Computed values

| formula | space group | system | theory | remark | result |
|---|---|---|---|---|---|
| La0.2Al0.2O0.6 glass | - | substitutional Pb impurity at the Al site (Pb_Al) | HSE06 | this method missed its lab check; a learned potential made the glass | σ[ε_vert(+1→0) − E_VBM] over sites 0.14 eV; σ[ε_vert(0→+1) − E_VBM] over sites 0.24 eV; σ[ε_vert(0→-1) − E_VBM] over sites 0.27 eV; σ[ε_vert(-1→0) − E_VBM] over sites 0.14 eV |
| LiCoC4O4 | #215 | - | HSE06 | - | theoretical Eg (direct) 5.39 eV; theoretical band-gap energy (incl. SOC) 5.37 eV |